First-principles data

- AuSnSb (P4222, tetragonal): optPBE-vdW cell volume V (12 atoms) 325.8 Å³
- Ti7Ni (I4/mmm, tetragonal): GGA-PBEsol unit cell volume 247.8 Å³, number of formula units Z 2, volume per atom 15.48 Å³
- InGaP2 (P3m1): GGA-PBEsol unit-cell volume 90.75 Å³, number of atoms in the cell 4, volume per atom 22.69 Å³
- fcc Li: MS2 (remark: doubtful: the k-mesh, or the interpolation on it, may be too coarse) unit cell volume (4 atoms) 79.76 Å³
- Ag2GeSbTe4 (P2/m, monoclinic): r2SCAN+rVV10 unit cell volume (Z = 1) 210.5 Å³, volume per atom 26.31 Å³
- Ca2Ni3RhGe4 (P-4m2, tetragonal): r2SCAN meta-GGA cell volume 163.7 Å³, number of atoms in the cell 10
- W2ReS4Se2 (Cm): rVV10 cell volume (18 atoms) 348.7 Å³
- NaNbO3 (R3c): MACE-MPA-0 (machine-learned potential) unit cell volume (hexagonal axes, Z = 6) 378.1 Å³
- MgSnZnO3 (P3m1): r2SCAN meta-GGA unit cell volume 178.1 Å³, number of formula units Z 2, volume per atom 14.84 Å³
- Rb3MgTiBr9 (P3m1, trigonal): r2SCAN meta-GGA conventional cell volume 456.7 Å³, number of atoms in the cell 14
- rhombohedral NiF3 (R-3c, rhombohedral): rMS-RPBEl cell volume V (hexagonal axes, 24 atoms) 281.4 Å³
- Hf2TlC (P63/mmc): r2SCAN meta-GGA conventional cell volume 142.0 Å³, number of formula units Z 2, volume per atom 17.75 Å³
- BiTa8Nb7O40 (Cm, monoclinic): r2SCANh unit-cell volume 2000 Å³, number of formula units Z 2
- ScGaO3 (R3c, rhombohedral): MACE-MPA-0 (machine-learned potential) unit cell volume (hexagonal axes) 328.6 Å³, number of atoms in the cell 30
- ordered AlP0.75As0.25 (R-3m, rhombohedral): GGA-PBEsol unit-cell volume (hexagonal axes) 396.0 Å³, number of atoms in the cell 24
- LaCoO3 (C2/c, monoclinic): HSE06 hybrid DFT unit-cell volume 226.4 Å³, number of atoms in the cell 20